Calculated properties

| Crystal | Symmetry | Method | εs | experiment |
|---|---|---|---|---|
| Be₃Te₄Zn | I4̄2m | r2SCAN | 9 | - |
| Br₂Cd₃I₄ | Pmmn | r2SCAN+rVV10 | 10 | - |
| N₃NaZr₂ | Immm | r2SCAN | 100 | - |
| rock salt BaS | Fm3̄m | PBE+D3 | 15 | static permittivity = 11.3 |
| Li₂O₅Ti₂ | Ccc2 | r2SCAN | 7 | - |
| Al₃InN₄ | Pm | PBE | 10 | - |
| hexagonal Cl₃La | - | r2SCAN+rVV10 | 9 | static permittivity = 9.66 (hexagonal, single crystal, along c, 293 K, IR reststrahlen reflection fit) |
| Cs₂GeO₃ | Cmcm | r2SCAN+rVV10 | 8 | - |